crystal & space group & system & functional & remark & result \\
\hline
BaAg2SiSe4 & I222 & electrons & HSE06 + SOC & - & Seebeck coefficient α for a doping density of 1e+18/cm³ at 900 K -485 uV/K; Seebeck coefficient α for a doping density of 1e+19/cm³ at 900 K -294 uV/K; Seebeck coefficient α for a doping density of 1e+20/cm³ at 900 K -146 uV/K \\
BaF₆Pt & R-3m & holes & HSE06 + SOC & The holes are so heavy that they may hop rather than move in bands, which the calculation assumes & Seebeck coefficient α for a doping density of 1e+18/cm³ at 900 K 837 uV/K; Seebeck coefficient α for a doping density of 1e+19/cm³ at 900 K 639 uV/K; Seebeck coefficient α for a doping density of 1e+20/cm³ at 900 K 441 uV/K; Seebeck coefficient α for a doping density of 1e+21/cm³ at 900 K 238 uV/K \\
Ba₂O₉P₂Te & P-1 & holes & r²SCAN + SOC & - & Seebeck coefficient α for a doping density of 1e+18/cm³ at 900 K 763 uV/K; Seebeck coefficient α for a doping density of 1e+19/cm³ at 900 K 565 uV/K; Seebeck coefficient α for a doping density of 1e+20/cm³ at 900 K 366 uV/K; Seebeck coefficient α for a doping density of 1e+21/cm³ at 900 K 167 uV/K \\
AsCu₃O₄ & P-43m & electrons & HSE06 + SOC & - & Seebeck coefficient α for a doping density of 1e+18/cm³ at 900 K -180 uV/K; Seebeck coefficient α for a doping density of 1e+19/cm³ at 900 K -186 uV/K; Seebeck coefficient α for a doping density of 1e+20/cm³ at 900 K -132 uV/K \\
heterogenite (CoHO₂) & R-3m & holes & HSE06 + SOC & - & Seebeck coefficient α for a doping density of 1e+18/cm³ at 900 K 860 uV/K; Seebeck coefficient α for a doping density of 1e+19/cm³ at 900 K 662 uV/K; Seebeck coefficient α for a doping density of 1e+20/cm³ at 900 K 463 uV/K; Seebeck coefficient α for a doping density of 1e+21/cm³ at 900 K 267 uV/K \\
ScIn(BO3)2 & R-3 & electrons & HSE06 + SOC & - & Seebeck coefficient α for a doping density of 1e+18/cm³ at 900 K -608 uV/K; Seebeck coefficient α for a doping density of 1e+19/cm³ at 900 K -411 uV/K; Seebeck coefficient α for a doping density of 1e+20/cm³ at 900 K -228 uV/K; Seebeck coefficient α for a doping density of 1e+21/cm³ at 900 K -118 uV/K \\
L12 Al₃Lu & Pm-3m & holes & r²SCAN + SOC & The undoped crystal's own electrons and holes change the coefficient by 10 μV/K or more up to 10²¹ per cm³ at 300 K, up to 10²¹ at 600 K and up to 10²¹ at 900 K, and the second set's often at heavier doping and lower temperature too. Those values, of which some even have their sign reversed, hang on the overlap, and on giving electrons and holes the same relaxation time. r2SCAN can close a real gap. HSE06 gives these bands no gap & Seebeck coefficient α for a doping density of 1e+18/cm³ at 900 K 0 uV/K; Seebeck coefficient α for a doping density of 1e+19/cm³ at 900 K 0 uV/K; Seebeck coefficient α for a doping density of 1e+20/cm³ at 900 K 0 uV/K; Seebeck coefficient α for a doping density of 1e+21/cm³ at 900 K -1 uV/K \\
Ba₃P₆Si₄ & P2₁/m & electrons & HSE06 + SOC & - & Seebeck coefficient α for a doping density of 1e+18/cm³ at 900 K -590 uV/K; Seebeck coefficient α for a doping density of 1e+19/cm³ at 900 K -399 uV/K; Seebeck coefficient α for a doping density of 1e+20/cm³ at 900 K -210 uV/K; Seebeck coefficient α for a doping density of 1e+21/cm³ at 900 K -61 uV/K \\
Ge₇SnTe₈ & R3m & electrons & r²SCAN + SOC & The undoped crystal's own electrons and holes change the coefficient by 10 μV/K or more up to 10¹⁹ per cm³ at 600 K and up to 10¹⁹ at 900 K, and the second set's often at heavier doping and lower temperature too. Those values, of which some even have their sign reversed, hang on the gap, and on giving electrons and holes the same relaxation time. r2SCAN usually makes a gap too narrow. HSE06 gives these bands a gap of 0.53 eV & Seebeck coefficient α for a doping density of 1e+18/cm³ at 900 K 41 uV/K; Seebeck coefficient α for a doping density of 1e+19/cm³ at 900 K -163 uV/K; Seebeck coefficient α for a doping density of 1e+20/cm³ at 900 K -275 uV/K; Seebeck coefficient α for a doping density of 1e+21/cm³ at 900 K -159 uV/K \\
CaLa₂Te₄ & I-42d & electrons & r²SCAN + SOC & - & Seebeck coefficient α for a doping density of 1e+18/cm³ at 900 K -708 uV/K; Seebeck coefficient α for a doping density of 1e+19/cm³ at 900 K -515 uV/K; Seebeck coefficient α for a doping density of 1e+20/cm³ at 900 K -325 uV/K; Seebeck coefficient α for a doping density of 1e+21/cm³ at 900 K -156 uV/K \\
weberite-type Ca₂O₇Sb₂ & - & electrons & r²SCAN + SOC & - & Seebeck coefficient α for a doping density of 1e+18/cm³ at 900 K -502 uV/K; Seebeck coefficient α for a doping density of 1e+19/cm³ at 900 K -306 uV/K; Seebeck coefficient α for a doping density of 1e+20/cm³ at 900 K -131 uV/K \\
HfN₂Zn & I4₁/amd & holes & HSE06 + SOC & - & Seebeck coefficient α for a doping density of 1e+18/cm³ at 900 K 697 uV/K; Seebeck coefficient α for a doping density of 1e+19/cm³ at 900 K 499 uV/K; Seebeck coefficient α for a doping density of 1e+20/cm³ at 900 K 303 uV/K; Seebeck coefficient α for a doping density of 1e+21/cm³ at 900 K 120 uV/K \\
LiErO2 & P21/c & electrons & r²SCAN + SOC & - & Seebeck coefficient α for a doping density of 1e+18/cm³ at 900 K -539 uV/K; Seebeck coefficient α for a doping density of 1e+19/cm³ at 900 K -342 uV/K; Seebeck coefficient α for a doping density of 1e+20/cm³ at 900 K -160 uV/K \\
NNbO₃Sr₂ & Cmcm & holes & r²SCAN + SOC & The undoped crystal's own electrons and holes change the coefficient by 10 μV/K or more up to 10¹⁸ per cm³ at 900 K, and the second set's often at heavier doping and lower temperature too. Those values hang on the gap, and on giving electrons and holes the same relaxation time. r2SCAN usually makes a gap too narrow. HSE06 gives these bands a gap of 1.52 eV & Seebeck coefficient α for a doping density of 1e+18/cm³ at 900 K 455 uV/K; Seebeck coefficient α for a doping density of 1e+19/cm³ at 900 K 424 uV/K; Seebeck coefficient α for a doping density of 1e+20/cm³ at 900 K 229 uV/K; Seebeck coefficient α for a doping density of 1e+21/cm³ at 900 K 63 uV/K \\
pyrite-type As₂Ni & - & holes & r²SCAN + SOC & The undoped crystal's own electrons and holes change the coefficient by 10 μV/K or more up to 10²¹ per cm³ at 300 K, up to 10²¹ at 600 K and up to 10²¹ at 900 K, and the second set's often at heavier doping and lower temperature too. Those values hang on the overlap, and on giving electrons and holes the same relaxation time. r2SCAN can close a real gap. HSE06 gives these bands no gap & Seebeck coefficient α for a doping density of 1e+18/cm³ at 900 K 40 uV/K; Seebeck coefficient α for a doping density of 1e+19/cm³ at 900 K 40 uV/K; Seebeck coefficient α for a doping density of 1e+20/cm³ at 900 K 42 uV/K; Seebeck coefficient α for a doping density of 1e+21/cm³ at 900 K 53 uV/K \\
Ca2Ta2O7 & C2/m & electrons & r²SCAN + SOC & - & Seebeck coefficient α for a doping density of 1e+18/cm³ at 900 K -797 uV/K; Seebeck coefficient α for a doping density of 1e+19/cm³ at 900 K -599 uV/K; Seebeck coefficient α for a doping density of 1e+20/cm³ at 900 K -400 uV/K; Seebeck coefficient α for a doping density of 1e+21/cm³ at 900 K -197 uV/K \\
Ba3CaO4 & Amm2 & electrons & HSE06 + SOC & - & Seebeck coefficient α for a doping density of 1e+18/cm³ at 900 K -657 uV/K; Seebeck coefficient α for a doping density of 1e+19/cm³ at 900 K -460 uV/K; Seebeck coefficient α for a doping density of 1e+20/cm³ at 900 K -272 uV/K; Seebeck coefficient α for a doping density of 1e+21/cm³ at 900 K -124 uV/K \\
BaHfO₈V₂ & P-3m1 & electrons & r²SCAN + SOC & - & Seebeck coefficient α for a doping density of 1e+18/cm³ at 900 K -746 uV/K; Seebeck coefficient α for a doping density of 1e+19/cm³ at 900 K -548 uV/K; Seebeck coefficient α for a doping density of 1e+20/cm³ at 900 K -352 uV/K; Seebeck coefficient α for a doping density of 1e+21/cm³ at 900 K -171 uV/K \\
BaGe₂P₂ & P4₂mc & electrons & r²SCAN + SOC & The undoped crystal's own electrons and holes change the coefficient by 10 μV/K or more up to 10¹⁸ per cm³ at 900 K, and the second set's often at heavier doping and lower temperature too. Those values hang on the gap, and on giving electrons and holes the same relaxation time. r2SCAN usually makes a gap too narrow. HSE06 gives these bands a gap of 1.25 eV & Seebeck coefficient α for a doping density of 1e+18/cm³ at 900 K -551 uV/K; Seebeck coefficient α for a doping density of 1e+19/cm³ at 900 K -449 uV/K; Seebeck coefficient α for a doping density of 1e+20/cm³ at 900 K -257 uV/K; Seebeck coefficient α for a doping density of 1e+21/cm³ at 900 K -88 uV/K \\
CuHfSe₃Tl & Cmcm & holes & r²SCAN + SOC & The undoped crystal's own electrons and holes change the coefficient by 10 μV/K or more up to 10¹⁸ per cm³ at 600 K and up to 10¹⁹ at 900 K, and the second set's often at heavier doping and lower temperature too. Those values hang on the gap, and on giving electrons and holes the same relaxation time. r2SCAN usually makes a gap too narrow. HSE06 gives these bands a gap of 1.19 eV & Seebeck coefficient α for a doping density of 1e+18/cm³ at 900 K 64 uV/K; Seebeck coefficient α for a doping density of 1e+19/cm³ at 900 K 342 uV/K; Seebeck coefficient α for a doping density of 1e+20/cm³ at 900 K 222 uV/K; Seebeck coefficient α for a doping density of 1e+21/cm³ at 900 K 75 uV/K \\
Cl₂FTb & C2/c & electrons & HSE06 hybrid DFT & - & Seebeck coefficient α for a doping density of 1e+18/cm³ at 900 K -797 uV/K; Seebeck coefficient α for a doping density of 1e+19/cm³ at 900 K -599 uV/K; Seebeck coefficient α for a doping density of 1e+20/cm³ at 900 K -401 uV/K; Seebeck coefficient α for a doping density of 1e+21/cm³ at 900 K -211 uV/K \\
zinc-blende CdS & F-43m & holes & HSE06 + SOC & - & Seebeck coefficient α for a doping density of 1e+18/cm³ at 900 K 741 uV/K; Seebeck coefficient α for a doping density of 1e+19/cm³ at 900 K 543 uV/K; Seebeck coefficient α for a doping density of 1e+20/cm³ at 900 K 346 uV/K; Seebeck coefficient α for a doping density of 1e+21/cm³ at 900 K 164 uV/K \\
C₄CaO₄ & I4₁/amd & holes & r²SCAN + SOC & - & Seebeck coefficient α for a doping density of 1e+18/cm³ at 900 K 844 uV/K; Seebeck coefficient α for a doping density of 1e+19/cm³ at 900 K 645 uV/K; Seebeck coefficient α for a doping density of 1e+20/cm³ at 900 K 447 uV/K; Seebeck coefficient α for a doping density of 1e+21/cm³ at 900 K 247 uV/K \\
GeRb₂Se₃ & C2/m & holes & r²SCAN + SOC & - & Seebeck coefficient α for a doping density of 1e+18/cm³ at 900 K 781 uV/K; Seebeck coefficient α for a doping density of 1e+19/cm³ at 900 K 583 uV/K; Seebeck coefficient α for a doping density of 1e+20/cm³ at 900 K 384 uV/K; Seebeck coefficient α for a doping density of 1e+21/cm³ at 900 K 189 uV/K \\